r²SCAN predicts that double perovskite Ca2InSbO6 has a u_rms(Sb) along a at 298 K of 0.054 angstrom, a b-axis RMS displacement of Sb at 298 K of 0.052 angstrom, an rms vibrational amplitude of antimony in the c direction at 298 K of 0.054 angstrom, a u_rms(O) along a at 298 K of 0.082 angstrom, a b-axis RMS displacement of O at 298 K of 0.082 angstrom and an rms vibrational amplitude of oxygen in the c direction at 298 K of 0.086 angstrom.
r²SCAN gives La3AgSiS7 (P6_3) an rms vibrational amplitude of silver in the c direction at 298 K of 0.132 angstrom, a u_rms,⊥c(Ag, 298 K) of 0.099 angstrom, an rms vibrational amplitude of lanthanum in the c direction at 298 K of 0.087 angstrom, a u_rms,⊥c(La, 298 K) of 0.087 angstrom, an rms vibrational amplitude of silicon in the c direction at 298 K of 0.076 angstrom and a u_rms,⊥c(Si, 298 K) of 0.087 angstrom.
r²SCAN+rVV10 gives Sc2TeSe2 (Immm) a u_rms(Se) along a at 298 K of 0.095 angstrom, a b-axis RMS displacement of Se at 298 K of 0.076 angstrom and an rms vibrational amplitude of selenium in the c direction at 298 K of 0.104 angstrom.
r²SCAN+rVV10 gives BaAgAs (P63/mmc) an rms vibrational amplitude of barium in the c direction at 298 K of 0.099 angstrom, a u_rms,⊥c(Ba, 298 K) of 0.100 angstrom, an rms vibrational amplitude of silver in the c direction at 298 K of 0.119 angstrom, a u_rms,⊥c(Ag, 298 K) of 0.103 angstrom, an rms vibrational amplitude of arsenic in the c direction at 298 K of 0.127 angstrom and a u_rms,⊥c(As, 298 K) of 0.084 angstrom.
r²SCAN gives CuPtO2 (Pmna) a u_rms(O) along a at 298 K of 0.065 angstrom, a b-axis RMS displacement of O at 298 K of 0.076 angstrom and an rms vibrational amplitude of oxygen in the c direction at 298 K of 0.077 angstrom.
r²SCAN+rVV10 gives BiS2 (bismuth disulfide) (C2/m) a u_rms(Bi) along a at 298 K of 0.118 angstrom, a b-axis RMS displacement of Bi at 298 K of 0.120 angstrom, an rms vibrational amplitude of bismuth in the c direction at 298 K of 0.122 angstrom, a u_rms(S) along a at 298 K of 0.102 angstrom, a b-axis RMS displacement of S at 298 K of 0.115 angstrom and an rms vibrational amplitude of sulfur in the c direction at 298 K of 0.109 angstrom.
r²SCAN+rVV10 gives LaAgSnSe3 (P2_1/m) a u_rms(Sn) along a at 298 K of 0.131 angstrom, a b-axis RMS displacement of Sn at 298 K of 0.119 angstrom, an rms vibrational amplitude of tin in the c direction at 298 K of 0.137 angstrom, a u_rms(Se) along a at 298 K of 0.113 angstrom, a b-axis RMS displacement of Se at 298 K of 0.100 angstrom and an rms vibrational amplitude of selenium in the c direction at 298 K of 0.108 angstrom.
r²SCAN+rVV10 predicts that BaIn2Te2Se2 (Cccm) has a u_rms(Ba) along a at 298 K of 0.149 angstrom, a b-axis RMS displacement of Ba at 298 K of 0.111 angstrom, an rms vibrational amplitude of barium in the c direction at 298 K of 0.128 angstrom, a u_rms(In) along a at 298 K of 0.101 angstrom, a b-axis RMS displacement of In at 298 K of 0.143 angstrom and an rms vibrational amplitude of indium in the c direction at 298 K of 0.138 angstrom.
r²SCAN predicts that Sr3Al2Si2 (Immm) has a u_rms(Si) along a at 298 K of 0.083 angstrom, a b-axis RMS displacement of Si at 298 K of 0.112 angstrom and an rms vibrational amplitude of silicon in the c direction at 298 K of 0.097 angstrom.
r²SCAN gives Y3InS6 (Pnnm) a u_rms(S) along a at 298 K of 0.088 angstrom, a b-axis RMS displacement of S at 298 K of 0.084 angstrom and an rms vibrational amplitude of sulfur in the c direction at 298 K of 0.085 angstrom.
r²SCAN gives Zn2(SO3)(SO4) (P-1) a u_rms(Zn) along a at 298 K of 0.110 angstrom, a b-axis RMS displacement of Zn at 298 K of 0.096 angstrom, an rms vibrational amplitude of zinc in the c direction at 298 K of 0.094 angstrom, a u_rms(S) along a at 298 K of 0.094 angstrom, a b-axis RMS displacement of S at 298 K of 0.093 angstrom and an rms vibrational amplitude of sulfur in the c direction at 298 K of 0.084 angstrom.
r²SCAN+rVV10 predicts that SrZnSb (C2/m) has a u_rms(Sb) along a at 298 K of 0.091 angstrom, a b-axis RMS displacement of Sb at 298 K of 0.104 angstrom and an rms vibrational amplitude of antimony in the c direction at 298 K of 0.105 angstrom.
r²SCAN predicts that LiSr2Fe2N3 (C2/c) has a u_rms(Fe) along a at 298 K of 0.076 angstrom, a b-axis RMS displacement of Fe at 298 K of 0.072 angstrom, an rms vibrational amplitude of iron in the c direction at 298 K of 0.080 angstrom, a u_rms(N) along a at 298 K of 0.094 angstrom, a b-axis RMS displacement of N at 298 K of 0.078 angstrom and an rms vibrational amplitude of nitrogen in the c direction at 298 K of 0.095 angstrom.
r²SCAN gives Na4TlIn3O8 (R-3m) an rms vibrational amplitude of oxygen in the c direction at 298 K of 0.082 angstrom and a u_rms,⊥c(O, 298 K) of 0.077 angstrom.
r²SCAN gives double perovskite Sr2CaTeO6 a u_rms(Te) along a at 298 K of 0.055 angstrom, a b-axis RMS displacement of Te at 298 K of 0.055 angstrom, an rms vibrational amplitude of tellurium in the c direction at 298 K of 0.054 angstrom, a u_rms(O) along a at 298 K of 0.091 angstrom, a b-axis RMS displacement of O at 298 K of 0.095 angstrom and an rms vibrational amplitude of oxygen in the c direction at 298 K of 0.093 angstrom.
r²SCAN gives Zn2(BO3)(OH) (P2_1) a u_rms(B) along a at 298 K of 0.109 angstrom, a b-axis RMS displacement of B at 298 K of 0.084 angstrom, an rms vibrational amplitude of boron in the c direction at 298 K of 0.110 angstrom, a u_rms(O) along a at 298 K of 0.129 angstrom, a b-axis RMS displacement of O at 298 K of 0.104 angstrom and an rms vibrational amplitude of oxygen in the c direction at 298 K of 0.132 angstrom.